Calculated properties

HSE06 hybrid DFT predicts that SnZnCu2S2Te2 (Fmm2) (pressure: 8 GPa) has a volume per atom of 21.9 Å3/atom. r2SCAN meta-GGA predicts that Hf5Si4 (P41212) has an rms thermal displacement of Hf atoms parallel to c at 298 K of 0.061 Å, a Hf RMS displacement ⊥ c at 298 K of 0.060 Å, an rms thermal displacement of Si atoms parallel to c at 298 K of 0.068 Å and a Si RMS displacement ⊥ c at 298 K of 0.067 Å.